a CrV3Nb2(10-11) slab in R-3m, No. 166 (top layer V2Cr, then Nb and, on the other side, top layer Nb, then V) was studied in r2SCAN, where its mean surface energy γ equals 3.03 J/m² and its mean tensile surface stress averaged over in-plane directions equals 2.7 N/m.

Within r2SCAN, TiScP2 in R-3m, No. 166 is found to have an absolute value of eQV_zz/h at the titanium nucleus of 6.24 MHz, a highest nuclear quadrupole resonance frequency of titanium of 1.34 MHz, a main component Vzz of the EFG tensor at P of -0.30 ×10²¹ V/m² and a phosphorus electric field gradient (EFG) asymmetry parameter of 0.00.

Ag2PdO in Cmcm, No. 63 was studied in MACE-MPA-0 (machine-learned potential), where its lowest zone-center optical phonon frequency (negative if imaginary) equals 42.77 cm-1.

Hf3Si2 in P4/mbm, No. 127 was studied in r2SCAN, where its slope of ω(P) for the highest-energy phonon equals 4.7 cm-1/GPa, its Grüneisen constant of the highest-frequency vibration equals 1.68, its lowest mode Grüneisen constant from 50 cm-1 upwards equals 0.8 and its B0 equals 148 GPa.

Within r2SCAN, Sn3AlPt2Ca2 in Cm, No. 8 is found to have a ρλ product along the least favorable axis of 29.1 ×10⁻¹⁶ Ω m².

cubic GaAs(110) grown on tetragonal SnO(001) was studied in r2SCAN+rVV10, where its work of interfacial separation equals 0.439 J/m², its minimum interfacial distance equals 2.77 Å and its dipole-induced potential shift at the interface equals 0.703 eV.

Within PBEsol, a neutral V_Ca center (12-fold site) in Ca3Li4Si2N6 in C2/m, No. 12 (30-atom host supercell, chemical potentials taken from the elemental phases) (remark: doubtful) is found to have an energy of formation of 4.77 eV.

W2NaCs3O8 in P-3m1, No. 164 was studied in HSE06, where its calculated Eg equals 6.59 eV.

CdLa2O4 in C2/m, No. 12 was studied in r2SCAN, where its electron band mass equals 0.73 m₀.

Within r2SCAN, Mn2TmGe2 in I4/mmm, No. 139 is found to have a heat of formation of -0.55 eV atom⁻¹.

Ti8C4N3 in C2/m, No. 12 (gap: HSE06, wavelength: 365, period: 100, width: 30, height: 150) was studied in PBEsol, with independent particles, where its n_film(365 nm) equals 3.04 and its film extinction coefficient at 365 nm equals 2.29.

bilayer VS2 was studied in r2SCAN+rVV10, where its normal stiffness Kn equals 65.0 GPa/nm, its shear-mode force constant per unit area equals 17.6 GPa/nm and its interlayer gap between outermost atomic planes equals 3.154 Å.